DFT results

PtRuNi2Si4 (space group Pm)
functional: PBE
unit cell volume (8 atoms): 107.5 Å³

cubic Laves phase LaNi2
functional: optPBE-vdW
unit cell volume (Z = 8): 407.3 Å³

KLiBiCl5 (space group C2/c)
functional: r2SCAN+rVV10
unit cell volume: 918.4 Å³
number of formula units Z: 4
volume per atom: 28.70 Å³

Ca2MgZnAs2Cl2 (space group P2_1/m)
functional: HSE06
unit cell volume (16 atoms): 421.1 Å³

AgCuHgI4 (space group P222)
functional: GFN1-xTB (tight binding)
unit cell volume: 254.1 Å³
number of atoms in the cell: 7

Li3VTe4 (space group P-43m)
functional: r²SCAN
unit cell volume: 285.1 Å³
number of formula units Z: 1
volume per atom: 35.64 Å³

Sc2CO (space group R3m)
functional: SevenNet-l3i5 (machine-learned potential)
unit cell volume (hexagonal axes, Z = 3): 177.8 Å³
volume per atom: 14.81 Å³

FrYSe2 (space group R-3m)
functional: r2SCAN+D3(BJ)-ATM
unit cell volume (hexagonal axes, 12 atoms): 395.5 Å³

InGaAl8N10 (space group P4/m)
functional: PET-OMat-S (machine-learned potential)
unit cell volume (20 atoms): 181.0 Å³

AuHg2GaTe4 (space group I-42m)
functional: PBEsol
unit cell volume (16 atoms): 510.5 Å³

TlCuO (space group Cccm)
functional: r2SCAN+U
unit cell volume (48 atoms): 946.6 Å³

MgNi4As2 (space group P4_2/mnm)
functional: PBEsol
unit cell volume: 184.0 Å³
number of atoms in the cell: 14

lithium niobite (LiNbO2) (space group P6_3/mmc)
functional: LDA
unit cell volume: 73.07 Å³
number of formula units Z: 2

KNaRu2O6 (space group C2/c)
functional: r²SCAN
remark: not the ground state
unit cell volume: 743.4 Å³
number of formula units Z: 4
volume per atom: 18.58 Å³

dimorphite (tetraarsenic trisulfide)
functional: AM05
remark: it relaxed far from the starting structure
unit cell volume (Z = 4): 1821 Å³

Nb3Ru2Al (space group P4/mmm)
functional: r²SCAN
unit cell volume: 97.67 Å³
number of atoms in the cell: 6

YSc3Ga3N7 (space group R3m)
functional: PBEsol
unit cell volume (hexagonal axes): 456.4 Å³
number of formula units Z: 3
volume per atom: 10.87 Å³

Hf3TiSe8 (space group R-3m)
functional: LDA
unit cell volume (hexagonal axes, 36 atoms): 836.4 Å³

MgCo4P12O36 (space group P1)
functional: r²SCAN
unit cell volume (Z = 1): 611.1 Å³

CaGeO2S (space group P4mm)
functional: rMS-RPBEl
unit cell volume (5 atoms): 76.97 Å³

SrZn2Sn2 (space group P2_1/m)
functional: PBEsol
unit cell volume (Z = 2): 237.0 Å³

SnSTe (space group I2_12_12_1)
functional: SevenNet-l3i5+D3(BJ) (machine-learned potential)
remark: doubtful: it relaxed to a cell whose proportions differ from the given one's by over 8%
unit cell volume: 394.4 Å³
number of atoms in the cell: 12

Li2HgSiS3Se (space group Cm)
functional: PBEsol
unit cell volume (Z = 2): 335.6 Å³

Cd6S3Se2Te (space group P3m1)
functional: Stillinger-Weber (force field)
unit cell volume (12 atoms): 325.7 Å³
volume per atom: 27.14 Å³

YScB2S6 (space group R-3)
functional: r²SCAN
unit cell volume (hexagonal axes): 618.2 Å³
number of formula units Z: 3

Hf2VTiN4 (space group Cmmm)
functional: PBEsol
unit cell volume (16 atoms): 166.6 Å³
volume per atom: 10.42 Å³

K2CdZr(C2O4)4·8H2O (space group I-4)
functional: r2SCAN+rVV10
unit cell volume: 1088 Å³
number of atoms in the cell: 104

mercury(II) tungstate (HgWO4) (space group I4_1/a)
functional: N12
unit cell volume: 313.1 Å³
number of formula units Z: 4

In6P5N (space group P31m)
functional: PBEsol
unit cell volume (Z = 1): 280.9 Å³

KCu2VSe4 (space group Ama2)
functional: r²SCAN
unit cell volume: 793.9 Å³
number of formula units Z: 4

InAsO4·H2O (space group P-1)
functional: r2SCAN+rVV10
unit cell volume (Z = 2): 192.6 Å³
volume per atom: 10.70 Å³

Y2TiNbGe2 (space group P-4m2)
functional: PBEsol
unit cell volume (6 atoms): 122.4 Å³